Calculated properties

WVS₄ (P-6m2) | rev-vdW-DF2 (remark: another spin order may be lower) | net moment per formula unit 0.72 μB
TiAu₅ (Cmmm) | DFT (PBEsol) (remark: another spin order may be lower) | net moment per formula unit 0.56 μB
AmO₂ (americium dioxide) (Fm-3m) | r2SCAN meta-GGA | magnetic moment 5.00 μB/formula unit
AlCoCuNi (Pmmm) | PBEsol+SOC (remark: another spin order may be lower) | total magnetic moment per formula unit 0.70 μB
ScHfBr4F2 (Cmmm) | r²SCAN+rVV10 | total spin moment 0.00 μB/formula unit
CsRbPt (Pnma) | DFT (PBE) | net moment m per formula unit 0.00 μB
shcherbinaite (vanadium(V) oxide) | r²SCAN+U | magnetic moment per formula unit 0.00 μB
chalcopyrite copper gallium sulfide | r2SCAN meta-GGA | total magnetic moment 0.00 μB per formula unit
CdMn₂WO₆ (R3) | r²SCAN+U+rVV10 | net moment 0.00 μB/formula unit
ZrFeAl (Amm2) | r2SCAN meta-GGA (remark: the magnetic order is undecided) | magnetic moment per formula unit 0.49 μB
PdCo₃ (Cmmm) | PW91 (remark: another spin order may be lower) | total magnetic moment 5.45 μB/formula unit
NaWO₃ (Pm-3m) | r2SCAN meta-GGA | magnetic moment 0.00 μB per formula unit
ZnSc₂Ga₂O₇ (P6₃mc) | r2SCAN meta-GGA | net magnetisation 0.00 μB per formula unit
MnFe₆Ge₆ (P6/mmm) | r2SCAN meta-GGA | magnetic moment 17.06 μB per formula unit
Nb₄FeGa (P4/mcc) | r2SCAN meta-GGA | total magnetic moment 0.00 μB per formula unit
TiO(SeO₃) (P-1) | r2SCAN meta-GGA | total spin moment per formula unit 0.00 μB
Bi2Ta6O19 (P63/mcm) | r2SCAN meta-GGA | magnetic moment 0.00 μB per formula unit
BiPd₂O₄ (I4₁/a) | DFT (PBE) | magnetic moment 0.00 μB per formula unit
Y₈OsSi₇O₂₈ (Cm) | revTPSS | magnetic moment 0.00 μB/formula unit
Fe2BeSi2 (I4mm) | r2SCAN meta-GGA | total magnetic moment 0.00 μB/formula unit
NbFe₂Ir (P4/mmm) | r2SCAN meta-GGA | net moment m per formula unit 0.00 μB
Nb2Mo (I4/mmm) | r2SCAN meta-GGA | net moment m per formula unit 0.00 μB
BaYCoMnO5 (Cm) | r²SCAN+U | total spin moment 1.55 μB/formula unit
Li₇SbS₆ (R3) | r2SCAN meta-GGA | net moment m per formula unit 0.00 μB